Ge1 Ni2 Zn3 (Fd-3m) was studied in DFT (r2SCAN), where its calculated band gap equals 0.00 eV.
Within DFT-PBEsol, Bi2 S3 (P31c) (+0.8% isotropic strain within the (0001) plane) is found to have a calculated band gap of 0.55 eV. When unstrained Bi2 S3 (phase not stated) is measured, the band gap is 1.3 eV (direct, approximate).
a Cd1 Cl2 O1 Pb1(010) slab (P21/c) (18.1 Å thick layer) was studied in HSEsol, where its calculated band gap equals 4.42 eV.
Within DFT-PBEsol, Cd4 S6 Se1 Zn3 (R3m) (+1% isotropic strain within the (0001) plane) is found to have a calculated band gap of 0.70 eV.